Simulation summary

DFT-LDA run on BaSrPb2O6 (P4/mmm) finished: unit cell volume (10 atoms) = 148.4 Å³
r2SCAN-L run on 1T-TiS₂ finished: unit cell volume (Z = 1) = 60.12 Å³, volume per atom = 20.04 Å³
PBEsol+D3 run on monoclinic N2 O1 S3 (Cc) finished: unit cell volume (24 atoms) = 385.4 Å³
DFT (PBEsol) run on tetragonal zirconium vanadium nitride (ZrV₂N) (P4/nmm) finished: unit cell volume (Z = 2) = 102.1 Å³, volume per atom = 12.76 Å³
r2SCAN meta-GGA run on tetragonal intermetallic HgZrPd (P4/nmm) finished: unit cell volume (Z = 2) = 118.8 Å³
MACE-MPA-0 (machine-learned potential) run on BaTiO3 (Amm2) finished: unit cell volume (Z = 2) = 134.8 Å³
PET-OMat-S (machine-learned potential) run on orthorhombic molybdenum titanium nitride (Mo₂Ti₃N₅) (Immm) finished: unit cell volume (20 atoms) = 196.6 Å³, volume per atom = 9.829 Å³
r2SCAN+rVV10 run on triclinic bismuth cadmium fluoride (Bi₂CdF₁₂) (P1̄) finished: unit cell volume = 214.7 Å³, number of formula units Z = 1
DFT-LDA run on cubic intermetallic TaOs₂Al (Fm3̄m) finished: unit cell volume = 232.5 Å³, number of formula units Z = 4, volume per atom = 14.53 Å³
DFT-LDA run on h-BN (P63/mmc) finished: unit cell volume = 34.37 Å³, number of atoms in the cell = 4, volume per atom = 8.594 Å³
r2SCAN meta-GGA run on orthorhombic cesium copper bromide (CsCuBr₂) (Cmcm) finished: unit cell volume (Z = 4) = 499.4 Å³
r2SCAN+D3(BJ) run on Ba2CaH6 (Fm-3m) finished: unit cell volume (36 atoms) = 600.4 Å³
r2SCAN meta-GGA run on orthorhombic titanium molybdenum boride (TiMoB₂) (Amm2) finished: unit cell volume = 82.08 Å³, number of formula units Z = 2
r2SCAN+rVV10 run on tetragonal gallium telluride (Ga₂Te₃) (P4₂/n) finished: unit cell volume (Z = 8) = 1305 Å³, volume per atom = 32.62 Å³
DFT (PBEsol) run on orthorhombic intermetallic VCrW (Fmm2) finished: unit cell volume (12 atoms) = 158.6 Å³
optB88-vdW run on orthorhombic intermetallic LaAu₂ZnGa (F222) (remark: doubtful: it relaxed to a cell whose proportions differ from the given one's by over 8%) finished: unit cell volume (Z = 4) = 427.4 Å³
r2SCAN+rVV10 run on CsAuCl2 (P4/mmm) finished: unit cell volume = 148.9 Å³, number of atoms in the cell = 4, volume per atom = 37.23 Å³
HSEsol run on rock salt YbTe finished: unit cell volume (Z = 4) = 251.1 Å³
GFN1-xTB (tight binding) run on cubic tantalum vanadium carbide (TaV₃C₄) (Pm3̄m) finished: unit cell volume = 64.99 Å³, number of atoms in the cell = 8
r2SCAN+rVV10 run on monoclinic sodium palladium fluoride (Na₂PdF₅) (P2₁/c) finished: unit cell volume = 419.5 Å³, number of formula units Z = 4, volume per atom = 13.11 Å³
r2SCAN meta-GGA run on orthorhombic intermetallic OsBe₃ (Pmmn) finished: unit cell volume = 74.24 Å³, number of formula units Z = 2, volume per atom = 9.280 Å³
r2SCAN meta-GGA run on MgAg2TiS4 (I-4) finished: unit cell volume (16 atoms) = 363.2 Å³
r2SCAN meta-GGA run on trigonal Al1 B1 N2 (P3m1) finished: unit cell volume = 32.95 Å³, number of atoms in the cell = 4, volume per atom = 8.237 Å³
HSE06+D3 run on orthorhombic tin selenide (SnSe) (Pnma) finished: unit cell volume (Z = 4) = 201.7 Å³
DFT-LDA run on GeBiSb3Se7 (P3m1) finished: unit cell volume (Z = 1) = 301.1 Å³
r2SCAN meta-GGA run on orthorhombic Cu1 Nb3 P1 S4 (Pmm2) finished: unit cell volume (Z = 2) = 319.0 Å³
r2SCAN meta-GGA run on monoclinic manganese aluminum silicide (Mn₂Al₃Si₂) (Cm) finished: unit cell volume = 184.4 Å³, number of formula units Z = 2
r2SCAN meta-GGA run on tetragonal calcium magnesium aluminum oxide (CaMg₃₀AlO₃₂) (P4/mmm) finished: unit cell volume = 609.3 Å³, number of formula units Z = 1, volume per atom = 9.520 Å³
r2SCAN meta-GGA run on orthorhombic yttrium aluminum silicide (Y₂AlSi₂) (Immm) finished: unit cell volume (Z = 2) = 203.5 Å³
r2SCAN+rVV10 run on hexagonal As4 K1 Na3 Sn1 Sr2 (P6₃cm) finished: unit cell volume = 1909 Å³, number of atoms in the cell = 66, volume per atom = 28.93 Å³
r2SCAN+rVV10 run on orthorhombic F4 Ge1 Ra1 (Aem2) finished: unit cell volume (Z = 4) = 409.2 Å³
r2SCAN+rVV10 run on trigonal B2 F2 O3 Sn1 (P3) finished: unit cell volume (8 atoms) = 81.20 Å³